Calculated properties

| crystal | system | functional | result |
|---|---|---|---|
| D03 trimanganese silicide | uniaxially strained by +1% along [111] | LDA | net spin moment 0.35 Bohr magnetons per atom |
| BN/CdPSe3 van der Waals heterostructure | - | r²SCAN+rVV10 with HSE06 band edges | conduction band step from CdPSe3 to BN 2.78 eV |
| tetragonal CuAl2(110) with a tetragonal BaNb7O9(001) overlayer, lattice match 2 | - | r²SCAN+rVV10 | work of interfacial separation 1.52 J/m2; shortest distance across the interface 1.88 Å; contact potential -1.62 eV |
| diamond-cubic germanium | Ga_Ge–F_i complex | HSE06 | binding energy Eb (positive = bound) for (Ga_Ge–F_i)[0] from Ga_Ge[−1] + F_i[+1] 0.71 eV; binding energy Eb (positive = bound) for (Ga_Ge–F_i)[−2] from Ga_Ge[−1] + F_i[−1] -0.28 eV |